r²SCAN predicts that Ba6AuSn2 (P21/c) has an E_form of -0.61 eV per atom.

r²SCAN predicts that orthorhombic Ag2BiO3 (Pnn2, No. 34) has an E_form of -0.64 eV per atom.

PET-OMAD-S (machine-learned potential) predicts that CdMg4S2Se3 (Imm2) has an E_form of -1.15 eV per atom.

r²SCAN predicts that monoclinic InGaSe3 (Cc, No. 9) has an E_form of -0.69 eV per atom.

r²SCAN predicts that Sc5Ru6Sn (P-3m1) has an E_form of -0.55 eV per atom.

r²SCAN gives monoclinic Li2Zr2TaN5 (C2, No. 5) an E_form of -1.52 eV per atom.

mBEEF predicts that tetragonal Mg2AgGaSe4 (I-42m, No. 121) (remark: doubtful: it includes the strain energy of another functional's geometry) has an E_form of -0.95 eV per atom.

r2SCAN+U predicts that Mn7CrO16 (P2/m) has an E_form of -1.77 eV per atom.

vdW-DF2 gives rhombohedral Ta2CrCo3 (R-3m, No. 166) an E_form of -0.18 eV per atom.

r²SCAN gives Li2Pd3Pb3 (P63/mcm) an E_form of -0.36 eV per atom.

MS0 gives trigonal Hg6SSeTe4 (P3m1, No. 156) (remark: doubtful: it includes the strain energy of another functional's geometry) an E_form of -0.20 eV per atom.

PBEsol predicts that orthorhombic CsVO3 (caesium metavanadate) (Pbcm, No. 57) has an E_form of -2.40 eV per atom.

r²SCAN gives tetragonal MgCu5Ge2 (P4/mmm, No. 123) an E_form of 0.03 eV per atom.

r²SCAN predicts that YPd2P2 (P4/nmm) has an E_form of -0.95 eV per atom.

PET-OMat-S (machine-learned potential) predicts that Ge4SSe2Te (I-42m) (remark: doubtful: it relaxed to a cell whose proportions differ from the given one's by over 8%) has an E_form of 0.04 eV per atom.

r²SCAN predicts that Sc3CoAg2 (Cmmm) has an E_form of -0.27 eV per atom.

r²SCAN gives orthorhombic IrPt2Cu (Pmmm, No. 47) an E_form of 0.00 eV per atom.

r²SCAN predicts that rhombohedral CaPd4In2Al (R-3m, No. 166) has an E_form of -0.71 eV per atom.

r2SCAN+rVV10 predicts that La3IrSb (Pnma) has an E_form of -1.03 eV per atom.

PBEsol gives monoclinic Ag3InGa2O6 (C2/m, No. 12) an E_form of -1.24 eV per atom.

MACE-MPA-0 (machine-learned potential) predicts that Fe7Ga (I4/mmm) has an E_form of -0.05 eV per atom.

r²SCAN predicts that orthorhombic Mo12Ga2AlSi (Pmmm, No. 47) has an E_form of -0.24 eV per atom.

r²SCAN predicts that monoclinic Zr3Pd4As4 (Pm, No. 6) has an E_form of -0.93 eV per atom.

r²SCAN gives tetragonal Rb2KPu2O7 (I4/mmm, No. 139) an E_form of -2.55 eV per atom.

r²SCAN gives Li2HgSiS3Se (Cc) an E_form of -0.95 eV per atom.

r2SCAN+rVV10 gives orthorhombic Rb2LiCaBr5 (Cmc21, No. 36) an E_form of -2.06 eV per atom.

r²SCAN gives hexagonal Hf9Mo4Si (P63/mmc, No. 194) an E_form of -0.23 eV per atom.

PET-OMat-S (machine-learned potential) gives monoclinic Hf2Cr (C2/m, No. 12) an E_form of 0.11 eV per atom.

r²SCAN gives BaPd2P (Cmmm) an E_form of -0.84 eV per atom.

r²SCAN gives ScNi4Ga2Al (R-3m) an E_form of -0.53 eV per atom.

HSEsol predicts that cubic Ca3LaSb3 (P213, No. 198) has an E_form of -1.28 eV per atom.

PBEsol predicts that La2NiHgO6 (R-3) has an E_form of -2.06 eV per atom.